DFT results

Pb6PoS5 [C2/m] was studied in r²SCAN+rVV10, where its electric field gradient Vzz at Po equals -7.50 ×10²¹ V/m² and its EFG asymmetry (Po) equals 0.83. Cs2KSmCl6 [Fm-3m] was studied in r²SCAN+rVV10, where its electric field gradient Vzz at Cs equals 0.00 ×10²¹ V/m², its electric field gradient Vzz at K equals 0.00 ×10²¹ V/m², its electric field gradient Vzz at Sm equals 0.00 ×10²¹ V/m², its electric field gradient Vzz at Cl equals 1.31 ×10²¹ V/m², its EFG asymmetry (Cl) equals 0.00 and its Cl quadrupolar coupling magnitude equals 2.59 MHz. Sc2ZrTe4 [C2/m] was studied in r²SCAN+rVV10, where its electric field gradient Vzz at Sc equals -2.27 ×10²¹ V/m², its EFG asymmetry (Sc) equals 0.01, its Sc quadrupolar coupling magnitude equals 12.1 MHz, its highest Sc NQR frequency equals 2.59 MHz, its electric field gradient Vzz at Zr equals -8.47 ×10²¹ V/m² and its EFG asymmetry (Zr) equals 0.67. Within r²SCAN+U, NaVH3BP2O10 [C2/c] is found to have an electric field gradient Vzz at Na of -0.33 ×10²¹ V/m², an EFG asymmetry (Na) of 0.53, a Na quadrupolar coupling magnitude of 0.821 MHz, a highest Na NQR frequency of 0.429 MHz, an electric field gradient Vzz at V of -7.73 ×10²¹ V/m² and an EFG asymmetry (V) of 0.19. Within DFT-r2SCAN, Ca4P6N12S [I-43m] is found to have an electric field gradient Vzz at N of 5.84 ×10²¹ V/m², an EFG asymmetry (N) of 0.25, a N quadrupolar coupling magnitude of 2.89 MHz, a highest N NQR frequency of 2.34 MHz and an electric field gradient Vzz at S of 0.00 ×10²¹ V/m². Fe2CoZn [P4/mmm] was studied in DFT-r2SCAN, where its electric field gradient Vzz at Fe equals -4.53 ×10²¹ V/m², its EFG asymmetry (Fe) equals 0.66, its electric field gradient Vzz at Co equals -1.02 ×10²¹ V/m², its EFG asymmetry (Co) equals 0.00, its Co quadrupolar coupling magnitude equals 10.4 MHz and its highest Co NQR frequency equals 2.22 MHz. Within r²SCAN+rVV10, C3H9ClN2O2 [P21] is found to have an electric field gradient Vzz at Cl of -2.38 ×10²¹ V/m², an EFG asymmetry (Cl) of 0.33, a Cl quadrupolar coupling magnitude of 4.71 MHz and a highest Cl NQR frequency of 2.40 MHz. YBiO3 [R-3] was studied in DFT-r2SCAN, where its electric field gradient Vzz at Y equals 3.00 ×10²¹ V/m², its EFG asymmetry (Y) equals 0.00, its electric field gradient Vzz at Bi equals -38.2 ×10²¹ V/m², its EFG asymmetry (Bi) equals 0.00, its Bi quadrupolar coupling magnitude equals 390 MHz and its highest Bi NQR frequency equals 65.0 MHz. dicalcium cuprate (Ca2CuO3) [Immm] was studied in DFT-r2SCAN, where its electric field gradient Vzz at Ca equals -0.87 ×10²¹ V/m², its EFG asymmetry (Ca) equals 0.04, its Ca quadrupolar coupling magnitude equals 0.860 MHz, its highest Ca NQR frequency equals 0.184 MHz, its electric field gradient Vzz at Cu equals 2.36 ×10²¹ V/m² and its EFG asymmetry (Cu) equals 0.09. Within DFT-r2SCAN, YSc2MgPd4 [R-3m] is found to have an electric field gradient Vzz at Mg of -0.38 ×10²¹ V/m², an EFG asymmetry (Mg) of 0.00, a Mg quadrupolar coupling magnitude of 1.85 MHz and a highest Mg NQR frequency of 0.555 MHz. Within r²SCAN+U, chrysoberyl-type beryllium chromite is found to have an electric field gradient Vzz at Be of -0.186 ×10²¹ V/m², an EFG asymmetry (Be) of 0.60, a Be quadrupolar coupling magnitude of 0.239 MHz and a highest Be NQR frequency of 0.126 MHz. Within DFT-r2SCAN, La2FeCuN [P4/mmm] is found to have an electric field gradient Vzz at La of -24.4 ×10²¹ V/m², an EFG asymmetry (La) of 0.12, a La quadrupolar coupling magnitude of 121 MHz, a highest La NQR frequency of 26.0 MHz, an electric field gradient Vzz at Fe of -7.55 ×10²¹ V/m² and an EFG asymmetry (Fe) of 0.00. Within DFT-r2SCAN, MgRh5Al6 [Immm] is found to have an electric field gradient Vzz at Mg of -0.22 ×10²¹ V/m², an EFG asymmetry (Mg) of 0.56, a Mg quadrupolar coupling magnitude of 1.06 MHz and a highest Mg NQR frequency of 0.301 MHz. La2ScGaO6 [P21/c] was studied in DFT-r2SCAN, where its electric field gradient Vzz at La equals -12.0 ×10²¹ V/m², its EFG asymmetry (La) equals 0.26, its La quadrupolar coupling magnitude equals 59.6 MHz, its highest La NQR frequency equals 12.7 MHz, its electric field gradient Vzz at Sc equals -0.52 ×10²¹ V/m² and its EFG asymmetry (Sc) equals 0.63. Within r²SCAN+U, Ba2BiCoO5 [Cmc21] is found to have an electric field gradient Vzz at Bi of -64.5 ×10²¹ V/m², an EFG asymmetry (Bi) of 0.20, a Bi quadrupolar coupling magnitude of 659 MHz, a highest Bi NQR frequency of 109 MHz, an electric field gradient Vzz at Co of -7.31 ×10²¹ V/m² and an EFG asymmetry (Co) of 0.65. Within DFT-r2SCAN, Y2AlSn2 [Immm] is found to have an electric field gradient Vzz at Sn of 16.6 ×10²¹ V/m² and an EFG asymmetry (Sn) of 0.92. Within DFT-r2SCAN, Ca3Ni2Sn4 [C2/m] is found to have an electric field gradient Vzz at Ni of 2.08 ×10²¹ V/m², an EFG asymmetry (Ni) of 0.47, a Ni quadrupolar coupling magnitude of 8.15 MHz and a highest Ni NQR frequency of 4.22 MHz. TaV2AuN [P4/mmm] was studied in DFT-r2SCAN, where its electric field gradient Vzz at Ta equals -30.1 ×10²¹ V/m², its EFG asymmetry (Ta) equals 0.17, its Ta quadrupolar coupling magnitude equals 2308 MHz, its highest Ta NQR frequency equals 493 MHz, its electric field gradient Vzz at V equals -5.88 ×10²¹ V/m² and its EFG asymmetry (V) equals 0.49. Within r²SCAN+U, Li2FeSiO4 [Pnma] is found to have an electric field gradient Vzz at Li of 0.074 ×10²¹ V/m², an EFG asymmetry (Li) of 0.49, a Li quadrupolar coupling magnitude of 0.071 MHz, a highest Li NQR frequency of 0.037 MHz, an electric field gradient Vzz at Fe of 11.3 ×10²¹ V/m² and an EFG asymmetry (Fe) of 1. Pd2CuAu [P4/mmm] was studied in DFT-r2SCAN, where its electric field gradient Vzz at Pd equals 2.92 ×10²¹ V/m², its EFG asymmetry (Pd) equals 0.50, its Pd quadrupolar coupling magnitude equals 46.6 MHz, its highest Pd NQR frequency equals 13.4 MHz, its electric field gradient Vzz at Cu equals 0.06 ×10²¹ V/m² and its EFG asymmetry (Cu) equals 0.00. Sr3YRhO6 [R-3c] was studied in DFT-r2SCAN, where its electric field gradient Vzz at Rh equals 3.08 ×10²¹ V/m², its EFG asymmetry (Rh) equals 0.00, its electric field gradient Vzz at O equals 8.03 ×10²¹ V/m², its EFG asymmetry (O) equals 0.16, its O quadrupolar coupling magnitude equals 4.97 MHz and its highest O NQR frequency equals 1.48 MHz. BaMgPdGe2 [I-4m2] was studied in DFT-r2SCAN, where its electric field gradient Vzz at Ba equals 3.94 ×10²¹ V/m², its EFG asymmetry (Ba) equals 0.00, its Ba quadrupolar coupling magnitude equals 22.5 MHz, its highest Ba NQR frequency equals 11.2 MHz, its electric field gradient Vzz at Mg equals -0.18 ×10²¹ V/m² and its EFG asymmetry (Mg) equals 0.00. Within r²SCAN+rVV10, Ta3VMoSe10 [R3m] is found to have an electric field gradient Vzz at V of -6.06 ×10²¹ V/m², an EFG asymmetry (V) of 0.00, a V quadrupolar coupling magnitude of 7.62 MHz, a highest V NQR frequency of 1.63 MHz, an electric field gradient Vzz at Mo of -8.18 ×10²¹ V/m² and an EFG asymmetry (Mo) of 0.00. NaLiZn2Br6 [C2/c] was studied in r²SCAN+rVV10, where its electric field gradient Vzz at Na equals 0.197 ×10²¹ V/m², its EFG asymmetry (Na) equals 0.08, its Na quadrupolar coupling magnitude equals 0.495 MHz, its highest Na NQR frequency equals 0.248 MHz, its electric field gradient Vzz at Li equals -0.088 ×10²¹ V/m² and its EFG asymmetry (Li) equals 0.27.